Computed values

## Na6MgS4 (space group P63mc), Li on Mg's site
r2SCAN with HSE06 band edges results
zero-phonon line for electron capture in charge state 0: 2.33 eV
relaxation energy for electron capture in charge state 0: 0.86 eV
mean phonon energy Eph for capture of an electron by the 0 charge state: 29 meV
lower bound to the Huang-Rhys S factor for electron capture at a centre in charge state 0: 29.9
classical electron capture barrier for charge state 0: 0.63 eV
photoluminescence peak energy for radiative recombination of a conduction-band electron with the defect in charge state 0: 1.47 eV

## MgZnSe2 (space group #33), selenium self-interstitial
r2SCAN+rVV10 with HSE06 band edges results
E_ZPL (hole capture, initial charge -2): 2.47 eV
reorganization energy for hole capture by the q = -2 defect: 0.79 eV
peak emission energy Eem for hole capture at charge -2 (if radiative): 1.68 eV
emission FWHM at room temperature for hole capture in charge state -2: 0.48 eV

## Y2(CO3)3 (space group I213), La on Y's site
r2SCAN with HSE06 band edges results
E_ZPL (hole capture, initial charge -2): 6.20 eV
reorganization energy for hole capture by the q = -2 defect: 3.33 eV
average vibrational quantum for hole capture by a center of charge -2: 52 meV
peak emission energy Eem for hole capture at charge -2 (if radiative): 2.87 eV
emission FWHM at room temperature for hole capture in charge state -2: 1.12 eV

## Ba3ZnON2 (space group P4/mmm), Ba on Zn's site
r2SCAN with HSE06 band edges results
zero-phonon line for electron capture in charge state +1: 0.70 eV
relaxation energy for electron capture in charge state +1: 0.38 eV
mean phonon energy Eph for capture of an electron by the +1 charge state: 49 meV
classical electron capture barrier for charge state +1: 0.07 eV

## C15H13F (space group #9), sulfur-on-fluorine substitution
r2SCAN+rVV10 with HSE06 band edges results
E_ZPL (hole capture, initial charge -1): 2.42 eV
reorganization energy for hole capture by the q = -1 defect: 0.14 eV
average vibrational quantum for hole capture by a center of charge -1: 96 meV
peak emission energy Eem for hole capture at charge -1 (if radiative): 2.29 eV
emission FWHM at room temperature for hole capture in charge state -1: 0.28 eV

## Ga4AsP3 (space group #215), oxygen-on-phosphorus substitution
r2SCAN with HSE06 band edges results
zero-phonon line for electron capture in charge state 0: 1.05 eV
relaxation energy for electron capture in charge state 0: 0.83 eV
mean phonon energy Eph for capture of an electron by the 0 charge state: 8 meV
lower bound to the Huang-Rhys S factor for electron capture at a centre in charge state 0: 105.9
classical electron capture barrier for charge state 0: 0.01 eV

## BaSb2O6 (space group #162), antimony vacancy defect
r2SCAN with HSE06 band edges results
E_ZPL (hole capture, initial charge -1): 2.71 eV
reorganization energy for hole capture by the q = -1 defect: 1.18 eV
average vibrational quantum for hole capture by a center of charge -1: 38 meV
classical hole capture barrier (q = -1): 0.49 eV
peak emission energy Eem for hole capture at charge -1 (if radiative): 1.52 eV
emission FWHM at room temperature for hole capture in charge state -1: 0.63 eV

## orthorhombic SiSe2, bromine-on-selenium substitution
HSE06 results
E_ZPL (hole capture, initial charge 0): 1.60 eV
reorganization energy for hole capture by the q = 0 defect: 1.05 eV
average vibrational quantum for hole capture by a center of charge 0: 20 meV
lower bound on the electron–phonon coupling strength (Huang–Rhys S) for hole capture at defect charge 0: 53.2
classical hole capture barrier (q = 0): 0.07 eV